Compound & Symmetry & Theory & Result \\
\hline
CuFeO(PO4) & Pnma & r2SCAN+U & unit cell volume (Z = 4) 348.2 Å³ \\
SrCaHfSnO6 & I-4 & DFT (PBEsol) & unit cell volume (Z = 2) 259.6 Å³ \\